DFT results

Crystal	Symmetry	Theory	Remark	Pockels coefficient (r13) [pm/V]	Pockels coefficient (r31) [pm/V]	Pockels coefficient (r23) [pm/V]	Pockels coefficient (r53) [pm/V]
MgBe$_{2}$Se$_{3}$	Cc	r²SCAN	signs depend on the cell's orientation	0.08	-0.07	0.05	0.03